compound; symmetry; functional; unit cell volume (Z = 4) [Å³]; volume per atom [Å³]
TlFeF4; I41/a; DFT (PBE); 464.9; 19.37